Computed values

Task: estimate the DFT-PBE result for Sc₃Ni₄Si₂B₂ (Immm, No. 71).
Answer: volumetric mass density 5.24 g/cm^3, energy relative to competing phases 148 meV/atom, E_coh per atom 5.47 eV per atom and N(EF) 0.55 per eV per atom